r2SCAN gives Mg2Si5N8 [Cc] a vertical energy gap from the conduction band edge to the next band up of 1.12 eV, a minimum splitting between the top two valence bands near the VBM of 0.00 eV, a lowest hole effective mass in any crystal direction of 1.71 m_0, a maximum eigenvalue of the hole effective-mass tensor of 11.5 m_0, an abs(E_v↑ − E_v↓) of 0.00 eV and a vertical energy spacing from the valence band edge to the next band below of 0.06 eV.